First-principles data

According to DFT-r2SCAN, monoclinic TlCr2PaO8 in C2/m, monoclinic has an effective density of states in the valence band at 300 K of 2e+20 cm⁻³, an energy separation to the next valence band of the same spin of 0.09 eV and an energy separation between the spin-up and spin-down valence-band maxima of 2.30 eV.
According to r²SCAN+rVV10, Ba2La3S6 in C2/m has a visible light transmittance of a 10 nm film of 90 %, a hyperbolic bandwidth of 0.00 eV and an average interband ε₂ between 800 and 2500 nm of 0.38.
At the DFT-r2SCAN level, monoclinic WRh6Pt2 in C2/m, monoclinic shows a DOS(EF) of 0.97 per eV per atom.
At the DFT-r2SCAN level, monoclinic NaLuAs2O7 in C2, monoclinic shows an E_hull of 5 meV per atom, a cohesive energy per atom of 4.97 eV/atom and a calculated density of 4.97 g/cm3.
According to r²SCAN+rVV10, 121Sb Mössbauer spectroscopy of monoclinic Ba6PtSb2N in P21/c, monoclinic has a Sb IS vs. InSb of 0.98 mm/s, a quadrupole coupling eQV_zz at the Sb site of 1.71 mm/s, a principal EFG component Vzz at the Sb site of -3.91 ×10²¹ V/m² and an antimony electric field gradient (EFG) asymmetry parameter of 0.60.
According to DFT-PBEsol, monoclinic Cs2NaInBr4 in P2/m, monoclinic has an atomic volume of 37.8 Å^3/atom.
At the r²SCAN+rVV10 level, SrAgBiCl6 in P-31c shows a mean Ag Bader volume of 20.2 Å³, a mean Sr Bader volume of 18.9 Å³, a mean Bi Bader volume of 20.4 Å³ and a mean Cl Bader volume of 32.2 Å³.
At the DFT-r2SCAN level, HfZr3C2 in P-6m2 shows a ΔEf of -0.66 eV/atom.
At the r²SCAN+SOC level, conduction electrons in monoclinic HgCd2Se3 in Cc, monoclinic (remark: The undoped crystal's own electrons and holes change the coefficient by 10 μV/K or more up to 10¹⁸ per cm³ at 900 K, and the second set's often at heavier doping and lower temperature too. Those values hang on the gap, and on giving electrons and holes the same relaxation time. r2SCAN usually makes a gap too narrow. HSE06 gives these bands a gap of 0.81 eV) shows a Seebeck coefficient S at T = 600 K and doping concentration 1e+18 cm⁻³ of -220 μV/K and a Seebeck coefficient S at T = 600 K and doping concentration 1e+19 cm⁻³ of -92 μV/K.
According to DFT-r2SCAN, tetragonal Nb2FeAu in P4/mmm, tetragonal has an unscreened Drude plasma frequency ħω_p of 4.51 eV, a lowest plasmon energy ħω_pl of 12.75 eV, a −ε′/ε″ (633 nm) of 0.22, a solar absorptance at zero transmittance of 34 %, a visible light transmittance of a 10 nm film of 20 % and an average interband ε₂ between 800 and 2500 nm of 63.
At the r²SCAN+rVV10 with HSE06 band edges level, MoS2 on ZrS3 (remark: this method failed a lab check: barrier for holes) shows a valence band offset of the bottom layer with respect to the top layer of -0.377 eV.
At the DFT-r2SCAN level, orthorhombic HoRuB2 in Pnma, orthorhombic shows an elastic shear modulus of 118 GPa, a Young's modulus of 296 GPa, a negative ratio of transverse to axial strain of 0.25, a calculated density of 9.76 g/cm3, a bulk modulus −V(∂P/∂V) of 197 GPa and an elastic anisotropy (universal index) of 0.15.
At the r²SCAN+SOC level, conduction electrons in monoclinic Ag4P2S7 in C2/c, monoclinic shows a Seebeck coefficient S at T = 600 K and doping concentration 1e+18 cm⁻³ of -612 μV/K, a Seebeck coefficient S at T = 600 K and doping concentration 1e+19 cm⁻³ of -414 μV/K and a Seebeck coefficient S at T = 600 K and doping concentration 1e+20 cm⁻³ of -220 μV/K.
According to r²SCAN+rVV10, the Na2Te(111)/ThO2(111) interface has an interface separation energy of 0.348 J/m², a shortest interatomic distance across the interface of 2.37 Å and a dipole potential step across the interface of -0.0952 eV.
At the r²SCAN+U level, MnRhIrO6 in P-31c shows a magnetization of 0.12 T and a Fermi-level spin polarization of 100 %.
According to DFT-PBEsol, a neutral Ag vacancy (next to 4 Ag, 8 Ba and 2 Pd) in Ba6PdAg5 in C2/m (36-atom cell) has a density of states within about 0.4 eV of the Fermi energy of 0.766 states/eV per atom.
At the EAM (force field) level, orthorhombic Ta3W2Mo3 in Imm2, orthorhombic ((010) biaxial strain, ε = -0.5%) shows an E_strained − E_unstrained of 1.040 meV per atom and an average in-plane stress (tensile positive) of -2.050 GPa.
According to DFT-r2SCAN, cubic Y3Pd20P6 in Fm-3m, cubic has a Tc with μ* = 0.10 of 1.6 K and a Tc with μ* = 0.16 of 0.54 K.
At the DFT-r2SCAN level, tetragonal BaSm2FeS5 in I4/mcm, tetragonal shows an avg. spin mag. moment per Fe (own + induced) of 4 μ_B.
According to DD-RSH-CAM, interstitial H in MgZn2Se3 in Cc has an ε(−/+) − Ev of 2.11 eV and an Ec − ε(−/+) of 1.41 eV.
At the r²SCAN+rVV10 level, trigonal NaCdIrCl6 in P-31c, trigonal shows a principal EFG component Vzz at the Na site of -0.145 ×10²¹ V/m², a sodium electric field gradient (EFG) asymmetry parameter of 0.00, a magnitude of the Na quadrupole coupling constant of 0.364 MHz, a frequency of the uppermost Na NQR line of 0.182 MHz, a principal EFG component Vzz at the Cd site of 3.66 ×10²¹ V/m² and a cadmium electric field gradient (EFG) asymmetry parameter of 0.00.
At the DFT-r2SCAN level, rhombohedral TiSn3S8 in R-3m, rhombohedral shows an average electron effective mass of 0.60 m0.
At the DFT-r2SCAN level, tetragonal Zr2Ni2Pd2InAl in P-4m2, tetragonal shows a L* (CIELAB colour) of 73, a CIELAB a* of -2, a CIELAB b* (+ yellow, − blue) of 3 and a chroma (C*ab) of 3.
At the DFT-HSE06 level, tetragonal LaAgOSe in P4/nmm, tetragonal shows a softest optical mode frequency at q = 0 (negative if unstable) of 43.75 1/cm.
At the PET-OMat-S (machine-learned potential) level, tetragonal Sr2SeS in P4/mmm, tetragonal shows an atomic volume of 29.6 Å^3/atom.
At the r²SCAN+U level, triclinic NiP4O11 in P-1, triclinic shows a density-of-states mass of conduction electrons of 10 m0, an effective density of states for electrons at T = 300 K of 8.1e+20 cm⁻³, an energy offset of the next same-spin conduction band of 0.00 eV, an energy distance to the bottom of the conduction band of opposite spin of 0.85 eV, a mh* of 4.4 m0 and a density of states effective mass of holes of 4.0 m0.
At the DFT-PBEsol level, orthorhombic BAl3P3Sb in Amm2, orthorhombic (remark: doubtful) shows a mean high-frequency relative permittivity of 10.12 and a directionally averaged long-wavelength refractive index of 3.181.
According to DFT-r2SCAN, rhombohedral Hf2Rh3In2 in R-3m, rhombohedral has a ΔEf of -0.81 eV/atom.
At the r²SCAN+rVV10 level, GeTe in Pnma (at 600 K) shows a median group speed of heat-carrying modes in the direction of poorest heat conduction of 0.89 km s⁻¹ and a median lifetime of phonons carrying heat along the worst-conducting direction of 6.7 ps.
At the DFT-r2SCAN level, tetragonal Ta3Ga2 in P4/mbm, tetragonal (along: 1 0 0) shows an ideal tensile strength (ITS) of 24.0 GPa and a tensile strain at maximum stress of 16 %.
At the r²SCAN+rVV10 shifted to the HSE06 gap level, CsBiP2S6 in P21 shows a zero-frequency electronic refractive index of 2.45, an ε_inf of 5.98, a n(589 nm) of 2.61, an optical birefringence (λ → ∞) of 0.059, a Δn(589 nm) of 0.054 and a V-number of 11.
According to DFT-r2SCAN, hexagonal BaSrIn6 in P-6m2, hexagonal has a first-neighbor distance r(In–In) of 3.12 Å, a minimum strontium–indium bond distance d_min of 3.50 Å and a minimum barium–indium bond distance d_min of 3.54 Å.